MoMnB2 (space group Amm2); r2SCAN+SOC; magnetic anisotropy constant 0.72 MJ/m³